DFT results

## C14 Laves phase SmRu2
r2SCAN results
mean Sm on-site force constant: 117 N/m
mean Ru on-site force constant: 119 N/m

## monoclinic Cu2Sc2Ge4O13 [P2_1/m, No. 11]
r2SCAN results
mean Cu on-site force constant: 212 N/m
mean Sc on-site force constant: 255 N/m
mean Ge on-site force constant: 588 N/m
mean O on-site force constant: 272 N/m

## CaZnO2 [Pna21]
r2SCAN results
mean Ca on-site force constant: 162 N/m
mean Zn on-site force constant: 168 N/m
mean O on-site force constant: 165 N/m

## monoclinic ZnGeF4 [C2/c, No. 15]
r2SCAN+rVV10 results
mean Zn on-site force constant: 179 N/m
mean Ge on-site force constant: 161 N/m
mean F on-site force constant: 94 N/m

## MoAl5 [P6322]
r2SCAN results
mean Mo on-site force constant: 221 N/m
mean Al on-site force constant: 131 N/m

## WRu7 [P-6m2]
r2SCAN results
mean W on-site force constant: 236 N/m
mean Ru on-site force constant: 239 N/m

## rhombohedral SnGe7Te8 [R3m, No. 160]
r2SCAN+rVV10 results
mean Sn on-site force constant: 69 N/m
mean Ge on-site force constant: 61 N/m
mean Te on-site force constant: 77 N/m

## cubic CuAlCr4Te8 [F-43m, No. 216]
r2SCAN+rVV10 results
mean Cu on-site force constant: 62 N/m
mean Al on-site force constant: 128 N/m
mean Cr on-site force constant: 143 N/m
mean Te on-site force constant: 120 N/m